Simulation summary

With r2SCAN+rVV10, we obtain for Fm-3m TmN(100) on I-4 Cu2ZnSnS4(001) a shortest distance across of 1.96 Å. Calculations on P4/mbm YB4(100) on Pnnm Bi2O2S(021) with r2SCAN+rVV10 yield a shortest distance across of 1.42 Å. Calculations on Pbcn V2C(111) on F-43m HoAuSn(100) with r2SCAN+rVV10 yield a shortest distance across of 2.13 Å and an interface dipole of -0.123 eV. Calculations on AlInN<sub>2</sub> (010) (Pmc2<sub>1</sub>) [wurtzite (10-10)] with an Al (100) (Fm-3m) overlayer with r2SCAN+rVV10 yield a shortest distance across of 1.89 Å and an interface dipole of 0.483 eV. With r2SCAN+rVV10, we obtain for BiF<sub>3</sub> (100) (Pnma) with a CoSi (100) (P2<sub>1</sub>3) overlayer, lattice match 2 a shortest distance across of 1.68 Å and an interface dipole of -0.240 eV. With r2SCAN+rVV10, we obtain for InGaN<sub>2</sub> (010) (Pmc2<sub>1</sub>) [wurtzite (10-10)] with a ThIr<sub>5</sub> (10-10) (P6/mmm) overlayer a shortest distance across of 2.29 Å and an interface dipole of -1.01 eV. With r2SCAN+rVV10, we obtain for Im-3m Nb(110) on P42/mnm GeO2(100) a shortest distance across of 1.98 Å and an interface dipole of -0.90 eV. With r2SCAN+rVV10, we obtain for F-43m AlP(100) on I-4 ZnAl2Se4(100) a shortest distance across of 2.28 Å. Calculations on C (110) (Fd-3m) with a Ca<sub>3</sub>BiN (110) (Pm-3m) overlayer with r2SCAN+rVV10 yield a shortest distance across of 2.59 Å. Calculations on Gd<sub>2</sub>Ti<sub>2</sub>O<sub>7</sub> (110) (Fd-3m) with a Re (0001) (P6<sub>3</sub>/mmc) overlayer with r2SCAN+rVV10 yield a shortest distance across of 2.05 Å and an interface dipole of 1.78 eV. Calculations on MgCN<sub>2</sub> (01-12) (R-3m) with a Fe<sub>3</sub>Al<sub>2</sub>Si<sub>4</sub> (001) (Cmcm) overlayer with r2SCAN+rVV10 yield a shortest distance across of 1.85 Å and an interface dipole of 1.49 eV. Calculations on InTaO<sub>4</sub> (110) (P2/c) with a Ni<sub>2</sub>Ge (001) (Pnma) overlayer with r2SCAN+rVV10 yield a shortest distance across of 1.98 Å and an interface dipole of 0.23 eV. With r2SCAN+rVV10, we obtain for Pm-3m CoAl(100) on Fm-3m GeTe(100) a shortest distance across of 2.26 Å and an interface dipole of -0.01 eV. Calculations on P6/mmm ScB2(10-11) on P-3m1 CaCd2As2(0001) with r2SCAN+rVV10 yield a shortest distance across of 2.36 Å and an interface dipole of 0.133 eV. With r2SCAN+rVV10, we obtain for Sc<sub>4</sub>C<sub>3</sub> (110) (I-43d) with a ZnSe (110) (F-43m) overlayer a shortest distance across of 1.97 Å. With r2SCAN+rVV10, we obtain for PbTiO<sub>3</sub> (210) (P4mm) with a CsF (100) (Fm-3m) overlayer a shortest distance across of 1.92 Å and an interface dipole of -1.26 eV. Calculations on BaCO<sub>3</sub> (100) (Pnma) with a TaRu (101) (P4/mmm) overlayer with r2SCAN+rVV10 yield a shortest distance across of 2.00 Å and an interface dipole of 1.30 eV. Calculations on SiO<sub>2</sub> (100) (I-42d) with a TiO<sub>2</sub> (101) (I4<sub>1</sub>/amd) overlayer, lattice match 2 with r2SCAN+rVV10 yield a shortest distance across of 1.64 Å. With r2SCAN+rVV10, we obtain for Bi<sub>2</sub>Se<sub>3</sub> (0001) (R-3m) with a TiRu (111) (Pm-3m) overlayer a shortest distance across of 2.60 Å and an interface dipole of -0.300 eV. With r2SCAN+rVV10, we obtain for BaZnO<sub>2</sub> (0001) (P3<sub>1</sub>21) with an Ag (111) (Fm-3m) overlayer a shortest distance across of 2.25 Å and an interface dipole of 0.864 eV. Calculations on LaAlO<sub>3</sub> (110) (Pm-3m) with a Sr<sub>3</sub>SnO (110) (Pm-3m) overlayer with r2SCAN+rVV10 yield a shortest distance across of 2.45 Å and an interface dipole of -1.06 eV. With r2SCAN+rVV10, we obtain for Fd-3m Bi2Ru2O7(100) on I41md TaP(001) a shortest distance across of 1.87 Å. Calculations on SiO<sub>2</sub> (101) (P4<sub>1</sub>2<sub>1</sub>2) with an Au (111) (Fm-3m) overlayer with r2SCAN+rVV10 yield a shortest distance across of 2.28 Å and an interface dipole of -2.40 eV. With r2SCAN+rVV10, we obtain for SiO<sub>2</sub> (001) (P4<sub>1</sub>2<sub>1</sub>2) with an AlF<sub>3</sub> (01-12) (R-3c) overlayer a shortest distance across of 1.67 Å and an interface dipole of 1.02 eV.